First-principles data

With DFT (PBEsol), we obtain for ReSTe in F-43m a lowest optical-branch frequency at the BZ center (negative for an imaginary mode) of 85.25 1/cm, an αV/3 (300 K) of 6.269 ×10⁻⁶ K⁻¹, an average Grüneisen parameter at 300 K of 0.866, a heat capacity Cp at 300 K of 67.77 J/(mol K) and an entropy S at T = 298.15 K of 88.44 J/(mol K).
Calculations on D022 VAl3 in I4/mmm with PET-OMAD-S (machine-learned potential) yield an entropy S at T = 298.15 K of 85.20 J/(mol K).